Simulation summary

With DFT-HSE06, we obtain for CsLaO2 in P6_3/mmc a volume of the unit cell (8 atoms) of 168.6 Å³.
With DFT (LDA), we obtain for KLi2As in R-3m a volume of the unit cell (hexagonal axes, Z = 3) of 262.7 Å³.